Computed values

With sX-LDA, we obtain for a freestanding sheet of ordered Hf₀.₇₅Ti₀.₂₅SSe (remark: doubtful) an ionization potential of 6.4 eV.